Computed values

Compound & Space group & System & Theory & Remark & Result \\
\hline
Na3NiCr3S8 & R-3m & - & r²SCAN & - & convex hull distance ΔE_hull 40 meV/atom; cohesive energy (E_coh) 3.86 eV/atom; theoretical density 3.23 g/cm^3 \\
intermetallic ScHfZn4 & Pmmm, #47 & - & r²SCAN & - & partial DOS of Sc 3d states at EF per eV and Sc atom 1.27; partial DOS of Hf 5d states at EF per eV and Hf atom 1.48; partial DOS of Zn 3d states at EF per eV and Zn atom 0.021 \\
LaY2MgN & P4/mmm & - & r²SCAN & - & electric field gradient (EFG) Vzz at magnesium nuclei -0.42 ×10²¹ V/m²; η of the EFG at Mg 0.00; absolute value of the nuclear quadrupole coupling constant of magnesium 2.03 MHz; frequency of the uppermost Mg NQR line 0.610 MHz; electric field gradient (EFG) Vzz at nitrogen nuclei -0.87 ×10²¹ V/m²; η of the EFG at N 0.00 \\
scandium cadmium bismuth oxide (ScCd2BiO6) & R3, #146 & in the unit cell of ScZn2BiO6 & r2SCAN+D3(BJ)-ATM & without LO-TO splitting & top zone-centre optical mode 785 cm^-1 \\
K2Mg(H2P2O7)2·2H2O & P-1, #2 & for T = 300 K & r²SCAN & - & median group velocity of heat-carrying phonons 2.1 km s⁻¹ \\
intermetallic WRuCo2 & P4/mmm, #123 & - & GGA-PBEsol & - & bulk elastic modulus 317 GPa \\
scandium zirconium indium carbide (ScZr2InC) & P4/mmm, #123 & - & r²SCAN & - & mean net atomic charge of Sc from Bader analysis 1.50 e; mean net atomic charge of Zr from Bader analysis 1.36 e; mean net atomic charge of In from Bader analysis -1.82 e; mean net atomic charge of C from Bader analysis -2.39 e \\
calcium cadmium zinc selenide (CaCdZn2Se4) & I-42m, #121 & - & HSE & - & calculated E_gap 2.41 eV \\
yttrium molybdenum oxide (YMoO4) & C2/c, #15 & - & HSE & - & calculated minimum direct energy gap 1.42 eV \\
manganese boride (MnB4) & P6_3/mmc, #194 & - & r²SCAN & - & shear modulus 225 GPa; Young modulus 529 GPa \\
barium magnesium antimonide (BaMg2Sb2) & P-3m1, #164 & vacant antimony site, at the allowed chemical potentials that minimize its formation energy & r2SCAN+rVV10 with HSE06 band edges & further charges may be stable & formation energy in the +3 charge state with the Fermi level at the valence band maximum 0.77 eV; formation energy in the +2 charge state with the Fermi level at the valence band maximum 0.58 eV; formation energy in the +1 charge state with the Fermi level at the valence band maximum 0.76 eV; formation energy in the 0 charge state with the Fermi level at the valence band maximum 2.10 eV \\
LiHfIrGe & F-43m & - & GGA-PBEsol & - & orientationally averaged effective hole mass (harmonic average) 0.624 m0; GH 74.91 GPa; aggregate Young's modulus Y (VRH) 195.3 GPa; elastic stiffness c11 223.9 GPa; elastic stiffness c12 136.5 GPa \\